Simulation summary

Ta4Nb7 (P-1, no. 2) by DFT-r2SCAN -> electronic density of states at the Fermi level N(E_F) 1.33 per eV per atom
Ti4AlC2Sb (P-6m2, no. 187) by DFT-r2SCAN -> electronic density of states at the Fermi level N(E_F) 0.36 per eV per atom
Y5Pb3 (P63/mcm) by DFT-r2SCAN -> electronic density of states at the Fermi level N(E_F) 0.50 per eV per atom
Y2RhIr (P4/mmm, no. 123) by DFT-r2SCAN -> electronic density of states at the Fermi level N(E_F) 0.44 per eV per atom
SrPd4Sn12 (Im-3, no. 204) by DFT-r2SCAN -> electronic density of states at the Fermi level N(E_F) 0.43 per eV per atom
Mn (Cmcm) by DFT-r2SCAN -> electronic density of states at the Fermi level N(E_F) 0.53 per eV per atom
Y2GaSe (Cmcm) by DFT-r2SCAN -> electronic density of states at the Fermi level N(E_F) 0.39 per eV per atom
YPt2Zn3 (Immm, no. 71) by DFT-r2SCAN -> electronic density of states at the Fermi level N(E_F) 0.33 per eV per atom